{"formula": "tetragonal scheelite BiVO4", "sg": "I41/a", "case": "interstitial O", "xc": "r2SCAN with HSE06 band edges", "remark": "further charges may be stable", "(+2/0) thermodynamic transition level above the valence band edge [eV]": 0.79, "(+2/0) thermodynamic transition level below the conduction band edge [eV]": 2.50, "(0/-2) thermodynamic transition level above the valence band edge [eV]": 1.58, "(0/-2) thermodynamic transition level below the conduction band edge [eV]": 1.70}
{"formula": "Ca2LaNbO6", "sg": "Pc", "case": "La on Nb's site", "xc": "r2SCAN with HSE06 band edges", "(-1/-2) thermodynamic transition level above the valence band edge [eV]": 1.72, "(-1/-2) thermodynamic transition level below the conduction band edge [eV]": 3.38}
{"formula": "rhombohedral YIrF6", "sg": "R-3", "case": "F vacancy", "xc": "r2SCAN with HSE06 band edges", "(+1/0) thermodynamic transition level above the valence band edge [eV]": 0.97, "(+1/0) thermodynamic transition level below the conduction band edge [eV]": 3.53, "(0/-1) thermodynamic transition level above the valence band edge [eV]": 2.28, "(0/-1) thermodynamic transition level below the conduction band edge [eV]": 2.22}
{"formula": "monoclinic Sn5(BF4)F9", "sg": "P21/c", "case": "substitutional Ge impurity at the B site", "xc": "DD-RSH-CAM", "(+1/-1) thermodynamic transition level above the valence band edge [eV]": 3.24, "(+1/-1) thermodynamic transition level below the conduction band edge [eV]": 3.24}
{"formula": "K2LiGaF6", "sg": "Fm-3m", "case": "O on F's site", "xc": "r2SCAN with HSE06 band edges", "(+1/0) thermodynamic transition level above the valence band edge [eV]": 1.70, "(+1/0) thermodynamic transition level below the conduction band edge [eV]": 7.32, "(0/-1) thermodynamic transition level above the valence band edge [eV]": 4.59, "(0/-1) thermodynamic transition level below the conduction band edge [eV]": 4.43}
{"formula": "PbSb2O6-type calcium metaantimonate", "case": "substitutional N impurity at the O site", "xc": "HSE06", "remark": "further charges may be stable", "(0/-1) thermodynamic transition level above the valence band edge [eV]": 3.06, "(0/-1) thermodynamic transition level below the conduction band edge [eV]": 1.72}
{"formula": "cubic yttrium sesquioxide", "case": "Al–Ge defect pair (Al(Y)–Ge(Y))", "xc": "r2SCAN", "remark": "some electrons of Al_Y–Ge_Y(-3) may be the host's own", "(-1/-3) thermodynamic transition level above the valence band edge [eV]": 4.50}
{"formula": "orthorhombic Lu2WO6", "sg": "P212121", "case": "substitutional F impurity at the O site, site 4a at 0.09 0.84 0.03", "xc": "r2SCAN with HSE06 band edges", "remark": "further charges may be stable", "(+1/0) thermodynamic transition level above the valence band edge [eV]": 4.03}
{"formula": "SrGaTaO5", "sg": "C2/c", "case": "Ga vacancy", "xc": "r2SCAN with HSE06 band edges", "remark": "further charges may be stable", "(-2/-3) thermodynamic transition level above the valence band edge [eV]": 1.80, "(-2/-3) thermodynamic transition level below the conduction band edge [eV]": 3.43}
{"formula": "tetragonal Rb2Cu2TiS4", "sg": "P42/mcm", "case": "Ti vacancy", "xc": "r2SCAN with HSE06 band edges", "(-2/-3) thermodynamic transition level above the valence band edge [eV]": 2.55, "(-2/-3) thermodynamic transition level below the conduction band edge [eV]": 0.09}
{"formula": "Zn3TeS2", "sg": "Cc", "case": "Te on Zn's site, site 4a at 0.04 0.4 0.03", "xc": "HSE06", "(-1/-2) thermodynamic transition level above the valence band edge [eV]": 1.91, "(-1/-2) thermodynamic transition level below the conduction band edge [eV]": 0.66}
{"formula": "cubic InAl3Sb4", "sg": "P-43m", "case": "Al self-interstitial", "xc": "r2SCAN+rVV10 with HSE06 band edges", "remark": "further charges may be stable", "(+3/+2) thermodynamic transition level above the valence band edge [eV]": 0.08, "(+3/+2) thermodynamic transition level below the conduction band edge [eV]": 1.43, "(+2/+1) thermodynamic transition level above the valence band edge [eV]": 0.34, "(+2/+1) thermodynamic transition level below the conduction band edge [eV]": 1.16, "(+1/0) thermodynamic transition level above the valence band edge [eV]": 1.48, "(+1/0) thermodynamic transition level below the conduction band edge [eV]": 0.03}
{"formula": "monoclinic Hf3O3N2", "sg": "Cm", "case": "N vacancy, site 2a at 0.82 0 0.06", "xc": "DD-RSH-CAM", "remark": "further charges may be stable", "(+3/+2) thermodynamic transition level above the valence band edge [eV]": 2.28, "(+3/+2) thermodynamic transition level below the conduction band edge [eV]": 3.08, "(+2/+1) thermodynamic transition level above the valence band edge [eV]": 2.97, "(+2/+1) thermodynamic transition level below the conduction band edge [eV]": 2.40, "(+1/0) thermodynamic transition level above the valence band edge [eV]": 4.51, "(+1/0) thermodynamic transition level below the conduction band edge [eV]": 0.85}
{"formula": "bixbyite In2O3", "sg": "Ia-3", "case": "Mg on In's site next to Mg on In's site", "xc": "r2SCAN", "remark": "the host may rearrange around Mg_In–Mg_In(+1)", "(+1/0) thermodynamic transition level above the valence band edge [eV]": 0.01}
{"formula": "YInF6", "sg": "Fm-3m", "case": "S on F's site", "xc": "r2SCAN with HSE06 band edges", "remark": "further charges may be stable", "(+3/+2) thermodynamic transition level above the valence band edge [eV]": 2.16, "(+3/+2) thermodynamic transition level below the conduction band edge [eV]": 6.14, "(+2/+1) thermodynamic transition level above the valence band edge [eV]": 2.39, "(+2/+1) thermodynamic transition level below the conduction band edge [eV]": 5.90, "(+1/0) thermodynamic transition level above the valence band edge [eV]": 3.57, "(+1/0) thermodynamic transition level below the conduction band edge [eV]": 4.73}
{"formula": "topaz-type Al2GeO4F2", "case": "substitutional N impurity at the O site, site 4c at 0.25 0.25 0.96", "xc": "DD-RSH-CAM", "(0/-1) thermodynamic transition level above the valence band edge [eV]": 5.29, "(0/-1) thermodynamic transition level below the conduction band edge [eV]": 3.84}